{"compound": "orthorhombic iridium monosilicide (IrSi)", "experiment": "density = 13.067 g/cm³ (MnP type, X-ray density), formation enthalpy = -128 kJ/mol (298 K)", "method": "DFT-r2SCAN", "energy above hull [meV/atom]": 0.0, "cohesive energy [eV/atom]": 6.63, "states at Fermi level [per eV per atom]": 0.35, "unenhanced Sommerfeld coefficient [mJ/(mol K²)]": 1.64, "density [g/cm³]": 12.95, "formation energy with spin-orbit coupling [eV/atom]": -0.706}
{"compound": "CaCrCoP2", "space_group": "I-4m2", "method": "DFT-r2SCAN", "energy above hull [meV/atom]": 39, "cohesive energy [eV/atom]": 4.22, "states at Fermi level [per eV per atom]": 0.43, "unenhanced Sommerfeld coefficient [mJ/(mol K²)]": 5.05, "density [g/cm³]": 4.45}
{"compound": "Mn2CuAu9", "space_group": "P4/mmm", "method": "DFT-r2SCAN", "energy above hull [meV/atom]": 39, "cohesive energy [eV/atom]": 3.57, "states at Fermi level [per eV per atom]": 0.35, "unenhanced Sommerfeld coefficient [mJ/(mol K²)]": 10.0, "density [g/cm³]": 16.08, "formation energy with spin-orbit coupling [eV/atom]": -0.149}
{"compound": "LaIrGa4", "space_group": "Cmcm", "method": "DFT-r2SCAN", "energy above hull [meV/atom]": 49, "cohesive energy [eV/atom]": 4.41, "states at Fermi level [per eV per atom]": 0.31, "unenhanced Sommerfeld coefficient [mJ/(mol K²)]": 4.32, "density [g/cm³]": 8.78, "formation energy with spin-orbit coupling [eV/atom]": -0.667}
{"compound": "Ba3Pd4Sb4", "space_group": "C2/m", "method": "r²SCAN+rVV10", "energy above hull [meV/atom]": 0.0, "cohesive energy [eV/atom]": 4.20, "states at Fermi level [per eV per atom]": 0.45, "unenhanced Sommerfeld coefficient [mJ/(mol K²)]": 11.6, "density [g/cm³]": 7.38, "formation energy with spin-orbit coupling [eV/atom]": -0.954}
{"compound": "Mg4Sc3Si8O24", "space_group": "P2", "method": "DFT-r2SCAN", "energy above hull [meV/atom]": 79, "cohesive energy [eV/atom]": 6.32, "states at Fermi level [per eV per atom]": 0.19, "unenhanced Sommerfeld coefficient [mJ/(mol K²)]": 17.2, "density [g/cm³]": 3.13}
{"compound": "ordered Sr1.5Ca3.5Pd2", "space_group": "C2/m", "method": "DFT-r2SCAN", "energy above hull [meV/atom]": 82, "cohesive energy [eV/atom]": 2.98, "states at Fermi level [per eV per atom]": 0.61, "unenhanced Sommerfeld coefficient [mJ/(mol K²)]": 10.08, "density [g/cm³]": 3.65}
{"compound": "Mn5FeGe3", "space_group": "P63/mcm", "method": "DFT-r2SCAN", "energy above hull [meV/atom]": 69, "cohesive energy [eV/atom]": 3.71, "states at Fermi level [per eV per atom]": 0.59, "unenhanced Sommerfeld coefficient [mJ/(mol K²)]": 12.51, "density [g/cm³]": 7.32}